Calculated properties

## NbTiSi [Fmmm]
SOGGA results
volume of the conventional unit cell: 371.0 Å³
number of formula units Z: 8

## NiFe2SiO6 [C2/m]
r2SCAN+U results
cell volume: 808.8 Å³
number of formula units Z: 8
volume per atom: 10.11 Å³